Simulation summary

According to r2SCAN meta-GGA, Ca2GeO4 [Fddd] (at 600 K) has an upper cut-off frequency enclosing 50% of the integrated spectral thermal conductivity κ(ω) for 100 nm grains of 88 cm-1 and an upper cut-off frequency enclosing 90% of the integrated spectral thermal conductivity κ(ω) for 100 nm grains of 247 cm-1.
According to r²SCAN+rVV10, the indium sulfide InS [R$\bar{3}$m] (calculated at 300 K) has an upper cut-off frequency enclosing 50% of the integrated spectral thermal conductivity κ(ω) for 100 nm grains of 63 cm-1 and an upper cut-off frequency enclosing 90% of the integrated spectral thermal conductivity κ(ω) for 100 nm grains of 104 cm-1.
According to r²SCAN+U, the rubidium uranium oxide RbUO$_3$ [Pm$\bar{3}$m] (calculated at 600 K) has an upper cut-off frequency enclosing 50% of the integrated spectral thermal conductivity κ(ω) for 100 nm grains of 118 cm-1 and an upper cut-off frequency enclosing 90% of the integrated spectral thermal conductivity κ(ω) for 100 nm grains of 323 cm-1.
According to r2SCAN meta-GGA, Y2Si3O3N4 [P-421m] (at 600 K) has an upper cut-off frequency enclosing 50% of the integrated spectral thermal conductivity κ(ω) for 100 nm grains of 101 cm-1 and an upper cut-off frequency enclosing 90% of the integrated spectral thermal conductivity κ(ω) for 100 nm grains of 699 cm-1.